Computed values

- hexagonal BaGa6Pt4 (P-6m2): r²SCAN absorption of a small sphere in water (400 to 700 nm) 22 μm²/μm³, absorption of a small sphere in water (700 to 1350 nm) 3.7 μm²/μm³
- Sr3Ta6Si4O26 (P-62m), Fe on Ta's site: r2SCAN with HSE06 band edges (remark: further charges may be stable) unpaired electrons (charge +2) 5, unpaired electrons (charge 0) 3, unpaired electrons (charge -1) 4, unpaired electrons (charge -2) 5, unpaired electrons (charge -3) 4
- triclinic Ni5Pt2Zn2 (P-1): r²SCAN sizes of spin moments (with spin-orbit coupling, Pt) 0.18 μB, net spin moment (with spin-orbit coupling) 3.03 μB per formula unit
- orthorhombic C2HfNb2 (Immm): r²SCAN nearest neighbours (Nb–C) 2.18 Å, nearest neighbours (Hf–C) 2.29 Å
- tetragonal Co2Ni (I41/amd), (101) surface plane, thickness t = 10.3 Å: r2SCAN+rVV10 net magnetic moment 1.49 μB/atom
- triclinic F7Mn6O5 (P1): r2SCAN+U shear modulus 42.6 GPa, Young's modulus 110 GPa, Poisson ratio 0.29, density 4.35 g/cm³, hydrostatic bulk modulus 61.8 GPa, universal anisotropy index 3.5
- Li2Sn2S3 (C2/m): r²SCAN hole mass (along b) 0.54 m_e, hole mass (at 10° from c) 0.58 m_e, hole mass (at 10° from the normal to the bc plane) 1.0 m_e
- cubic Ir4LaY (F-43m): SevenNet-0 (machine-learned potential) lowest optical phonon at the zone centre (negative if imaginary) 40.99 cm⁻¹
- alpha-molybdic anhydride, Li_i: DD-RSH-CAM (remark: further charges may be stable) transition level above valence band (+1/0) 3.82 eV, transition level below conduction band (+1/0) 0.86 eV
- tetragonal Bi2HfMgNi2 (I-42d), hole transport: HSE06 with spin–orbit coupling highest power factor over relaxation time (300 K) 4.3 ×10¹⁰ W/(m K² s), highest power factor over relaxation time (600 K) 15 ×10¹⁰ W/(m K² s), highest power factor over relaxation time (900 K) 30 ×10¹⁰ W/(m K² s)
- rhombohedral RbLaO2(0001) covered by hexagonal aluminum nitride (10-10): r2SCAN+rVV10 work of separation 0.225 J/m², shortest distance across 3.31 Å, interface dipole 0.797 eV
- orthorhombic Hf3Zr7 (Immm): r²SCAN colour CIELAB (L*) 80, colour CIELAB (a*) 1, colour CIELAB (b*) 2, colour CIELAB (C*) 2
- paraelastic neodymium ultraphosphate: r²SCAN electron mass (along a) 0.55 m_e, electron mass (along b) 0.59 m_e, electron mass (along c) 0.60 m_e
- tetragonal Fe3MoPt12 (P4/mmm): r²SCAN field gradient Vzz (Mo) -1.47 ×10²¹ V/m², quadrupole coupling size (Mo) 0.784 MHz, highest NQR line (Mo) 0.232 MHz
- BaMn2Si2 (I4/mmm): HSE06 (remark: doubtful: it relaxed to a cell whose proportions differ from the given one's by over 8%; without LO-TO splitting) highest zone-center phonon frequency 323 cm-1
- rhombohedral Be8CoGa (R-3m): anisotropic Eliashberg theory in r2SCAN superconducting temperature by anisotropic Eliashberg theory in r2SCAN 1.4 K
- Nb6Zn7 (R-3m): r²SCAN reflectance (450 nm) 52 %, reflectance (550 nm) 58 %, reflectance (633 nm) 57 %, reflectance (650 nm) 57 %
- tetragonal Co3CuGe4Y2 (P-4m2), V_Co⁰ (5-fold site), 30-atom simulation cell: PBEsol mean outward shift of the defect site's first shell of neighbours -0.061 Å, largest shift of a host atom 0.090 Å
- monoclinic BeCu4Ge2Se6Te2Zn (Pm), +0.8% biaxial strain parallel to (001): r²SCAN volume 22.6 Å³/atom
- 4H-carborundum (P63mc), H_i-P_C complex: HSE06 metastable transition level above valence band (+2/+1) 1.79 eV, metastable transition level below conduction band (+2/+1) 1.35 eV, metastable transition level above valence band (+1/0) 0.49 eV, metastable transition level below conduction band (+1/0) 2.66 eV
- rhombohedral B6Nb2W (R-3m): PET-OMat-S (machine-learned potential) lowest optical phonon at the zone centre (negative if imaginary) 115.6 cm⁻¹
- tetragonal AgInSb (I4mm): r2SCAN+SOC volume 23.7 Å³/atom
- Cu(111) on Nb2C(0001) (anti-CdI2 structure): r2SCAN+rVV10 work of separation 4.26 J/m², work of adhesion (at most twice the metal's surface energy) 3.71 J/m², contact angle 0 degrees, spacing 2.18 Å
- tetragonal PdPt9Ru2 (P4/mmm): r²SCAN nearest neighbours (Ru–Pt) 2.73 Å, nearest neighbours (Pt–Pt) 2.76 Å, nearest neighbours (Pd–Pt) 2.77 Å